First-principles data

| formula | space group | case | method | remark | result |
|---|---|---|---|---|---|
| LaAl3Si | No. 107 | germanium dopant on an aluminum site (5-fold site), 1 in 15 | vdW-DF3-opt2 | doubtful: it includes the strain energy of another functional's geometry | substitutional energy -0.13 eV |
| YRh4Ge2 | No. 62 | - | r²SCAN | - | DOS at the Fermi level 0.37 per eV per atom |
| CdIn2Se4 | I-42m | at 600 K | r2SCAN+rVV10 | - | force from third-order IFCs as % of that from second-order IFCs at classical thermal displacements 29; four-phonon scattering as a percentage of all scattering of heat-carrying phonons 22; wave-like tunneling share of κ_L in percent 6 |
| CoSbS3 | Pnma | interstitial Co, in the growth that favours it most | r2SCAN with HSE06 band edges | further charges may be stable | midgap formation energy 1.33 eV |
| NbNi5Cu2 | I4/mmm | - | r²SCAN | - | E_f -0.11 eV/atom |
| YMo4N5 | No. 57 | - | r²SCAN | - | E_f -0.83 eV/atom |
| Hf3InB | No. 221 | - | r²SCAN | - | DOS at E_F with SOC 0.47 per eV per atom |
| PtAu4 | I4/m | - | r²SCAN | - | resistivity–mean free path product along the worst axis 10.7 ×10⁻¹⁶ Ω m² |
| LaScTe3 | No. 62 | - | r2SCAN+rVV10 | - | m_e* 1.30 mₑ |
| PbVO3 | No. 11 | spins ferromagnetic | HSE06 | - | total magnetic moment per atom 0.20 μ_B/atom |
| BaNiSi3 | I4mm | - | r²SCAN | - | E_f -0.36 eV/atom |
| CdZn4S5 | No. 82 | - | r2SCAN+rVV10 | - | mean atomic volume 20.4 Å3/atom |
| Ta2O3(TeO3)2 | No. 14 | tellurium on the tantalum site, site 4e at 0.37 0.0 0.6 | HSE06 | - | ε(+/−) − E_v 2.74 eV; E_c − ε(+/−) 1.93 eV |
| MgPa8S17 | No. 12 | - | r²SCAN | - | minimum Mg–S interatomic distance 2.43 Å; minimum Pa–S interatomic distance 2.72 Å |
| CaPd2O4 | I41/a | - | r²SCAN | - | K_0 107 GPa |
| GaBN2 | No. 115 | +1% uniaxial strain along [110] | PBEsol | - | mean atomic volume 8.4 Å3/atom |